Simulation summary

Task: estimate the r2SCAN meta-GGA result for CsThTa2N5 (P4/mmm).
Answer: theoretical density 9.98 g/cm^3, decomposition energy (negative if stable) 175 meV per atom and cohesive energy 6.44 eV atom⁻¹

Q: What does r2SCAN+U give for Mg2Fe2O5 (Cmcm)?
A: The largest atomic magnetic moment is 3.92 Bohr magnetons, the saturation magnetization is 0.00 T and the energy change from FM to the most stable non-FM ordering is -44 meV per magnetic atom.

Task: estimate the r2SCAN meta-GGA result for Y3Rh2B14 (P2/m).
Answer: mean atomic volume 10.1 Å³ per atom

Task: estimate the r2SCAN+U result for Sr3Co2O8 (R-3m).
Answer: net magnetization 0.00 μB per atom

Q: What does r2SCAN meta-GGA give for LiPdF4 (I41md)?
A: The mean atomic volume is 11.8 Å³ per atom.

Q: What does r2SCAN meta-GGA give for MnSc2GaO6 (P-6m2)?
A: The mean atomic volume is 11.0 Å³ per atom.

Task: estimate the r2SCAN+rVV10 result for Cs2SeS (Imm2).
Answer: theoretical density 3.53 g/cm^3 and cohesive energy 2.96 eV atom⁻¹

Task: estimate the r2SCAN meta-GGA result for Sr3Mo2O5I2 (I4/mmm).
Answer: computed bandgap 1.07 eV

Q: What does strained cells' levels (r2SCAN, without spin-orbit coupling) give for AgMg2InS4 (Cm)?
A: The hole deformation potential Ξh is 0.8 eV.

Task: estimate the optB86b-vdW result for a sheet of WSTe (R3m) (2 layers).
Answer: cleaving energy 0.57 J m-2

Task: estimate the r2SCAN+rVV10 result for RbNa2Bi (Pmmn).
Answer: theoretical density 3.80 g/cm^3, decomposition energy (negative if stable) 15 meV per atom and cohesive energy 1.90 eV atom⁻¹

Q: What does revTPSS give for Te substituting for As (next to 4 Ga) in InGaPAs (R3m) (1 in 8)?
A: The computed E_gap (HOMO-LUMO) is 0.000 eV.